DFT results

CrB-type YGe (Cmcm), dilute Ga solute by r²SCAN (remark: it replaces Ge; with a chemical potential of -0.73 eV for the replaced atom) -> enthalpy of dissolution of the solute from its elemental form -0.54 eV
L10 MnIr, dilute solid solution of yttrium by r²SCAN (remark: it replaces Mn; with a chemical potential of -0.91 eV for the replaced atom) -> enthalpy of dissolution of the solute from its elemental form 0.43 eV
ScNiSn (P-62m), dilute In solute by r²SCAN (remark: it replaces Sn; with a chemical potential of -0.47 eV for the replaced atom) -> enthalpy of dissolution of the solute from its elemental form -0.25 eV
Mn (I-43m), dilute Sr solute by r²SCAN (remark: it replaces Mn) -> enthalpy of dissolution of the solute from its elemental form 2.19 eV, volume change of the host lattice 28.8 Å³ per solute atom, impurity magnetic moment 0.1 μ_B
H-phase Ti$_2$AlN, dilute solid solution of silver by r²SCAN (remark: it replaces Al; with a chemical potential of -0.78 eV for the replaced atom) -> enthalpy of dissolution of the solute from its elemental form 0.46 eV